[DFT-PBEsol] VCo2Pt (P4/mmm) (remark: without LO-TO splitting): highest phonon wavenumber at q = 0 (without LO–TO splitting) = 249 cm⁻¹